Within r²SCAN, zinc replacing gallium complexed with the gallium vacancy in wurtzite gallium mononitride (remark: Zn_Ga–v_Ga can rearrange into a lower defect) is found to have an E(2−/−) - E_VBM of 1.24 eV and an E(3−/2−) - E_VBM of 1.72 eV.
ScNb₂O₆ in P2₁/c was studied in r²SCAN (remark: has imaginary modes), where its most negative phonon frequency equals -164 cm^-1.
TiNiCu₂ in P2₁/m was studied in GGA-PBEsol, where its wavenumber of the lowest-lying optical phonon at the Brillouin zone centre (negative if imaginary) equals 108.0 cm^-1.
Holes in delafossite CuInO2 in R-3m was studied in HSE06 + SOC, where its S at carrier concentration 1e+18 cm⁻³ and T = 300 K equals 757 μV/K, its S at carrier concentration 1e+19 cm⁻³ and T = 300 K equals 559 μV/K, its S at carrier concentration 1e+20 cm⁻³ and T = 300 K equals 361 μV/K and its S at carrier concentration 1e+21 cm⁻³ and T = 300 K equals 170 μV/K.
Within r²SCAN, CaPdAl₉ in P6₃/mmc is found to have an unscreened free-carrier plasma energy ħω_p of 4.60 eV, a minimum Drude plasma frequency over polarization directions of 4.50 eV, an energy of the lowest-lying plasmon of 14.94 eV, a quasi-static Q_LSPR (−ε1/ε2) at 633 nm of 0.43, a total solar absorptance of an opaque surface of 29 % and a daylight transmittance of a 10 nm film of 12 %.
Within r²SCAN, ScCu₂ in I4/mmm is found to have a theoretical density of 6.42 g/cm3, an energy above the lowest-energy combination of other phases of -6 meV/atom, a cohesive energy (E_coh) of 4.18 eV atom⁻¹ and an electronic DOS g(EF) of 0.36 per eV per atom.
Eu₂BN₂Br in R-3m was studied in r²SCAN, where its net spin moment equals 2.33 Bohr magnetons per atom.
Within DD-RSH-CAM, fluorine replacing oxygen in dilead trioxide (Pb₂O₃) in P2₁/c (reduced coordinates (0.37, 0.13, 0.76), position 4e) is found to have an E(−/+) - E_VBM of 1.86 eV and an E_CBM - E(−/+) of 0.55 eV.
cubic SrMoO3 in Pm-3m was studied in r²SCAN, where its net spin moment equals 0.00 Bohr magnetons per atom.
ScZrMoTc₃ in R3m (spin-orbit: if heavy) was studied in r²SCAN with the coupling to phonons, where its linear specific heat coefficient γel (r2SCAN, incl. any SOC correction) equals 23.10 mJ/(mol K²).
Within r²SCAN, langasite-type barium tantalum gallium silicate (temp. 600 K) is found to have an a-axis lattice thermal conductivity of 1.5 W/m·K, a κL along b of 1.5 W/m·K and a lattice thermal conductivity along [001] of 2.0 W/m·K.
Within r²SCAN, Ti₄C₃As in P6₃/mmc is found to have a lightness in the CIE L*a*b* color space of 74, an a* coordinate in CIELAB color space of 0.00, a b* of 0.00 and a colour coordinate C* (CIELAB) of 0.00.
Within r²SCAN+rVV10, the tetragonal Ba₂SnO₄ (001)/cubic InAs (110) interface is found to have a work of separation per unit area of 0.51 J m-2, a shortest distance across the interface of 2.17 angstrom and an interface dipole of -2.40 eV.
Within r²SCAN, NiAu₅In₄ in C2/m is found to have a R at λ = 450 nm of 64 %, a R at λ = 550 nm of 62 %, a R at λ = 633 nm of 68 % and a R at λ = 650 nm of 69 %.
Zn3V4(PO4)6 in P-1 was studied in r²SCAN+U and HSE06, where its highest polar longitudinal optical phonon frequency equals 1257 cm^-1.
Within r²SCAN+rVV10, YSnOS2 in P4/nmm is found to have an E_f of -1.97 eV atom⁻¹.
Within HSE, Ba₄MnRuO₈ in Cmmm is found to have a largest unsigned sphere-projected magnetic moment among manganese sites of 3.35 μ_B, a largest unsigned sphere-projected magnetic moment among ruthenium sites of 1.58 μ_B and a largest unsigned sphere-projected magnetic moment among oxygen sites of 0.10 μ_B.
Within r²SCAN, YZnAsS in R-3m is found to have a S NQCC (absolute value) of 0.214 MHz and a highest pure quadrupole resonance frequency of sulfur of 0.107 MHz.
Ca₃Mn₂W₂O₁₂ in P1 was studied in r²SCAN+U, where its volume equals 11.9 Å³ per atom.
Within r²SCAN, Ba₂₁Al₄₀ in P31m is found to have a resistivity–mean free path product along the worst axis of 154 ×10⁻¹⁶ Ω m².
Copper replacing carbon in 4H-carborundum (2a (0, 0, 0.19), allowed μi giving the lowest defect ΔHf) was studied in r²SCAN with HSE06 band edges (remark: further charges may be stable), where its formation energy with the Fermi level at midgap equals 5.83 eV.
C₁₅H₁₀F₅NO in Cc was studied in r²SCAN+rVV10, where its electron effective mass along a direction 4° from [001] equals 16 m0.
LaAu5Zn in I-4m2 was studied in r²SCAN, where its mean ε2 over 800–2500 nm (interband only, no Drude term) equals 41.
Within HSE, BaCu₂RhF₈ in C2/m is found to have a calculated band gap in one spin channel of 4.26 eV.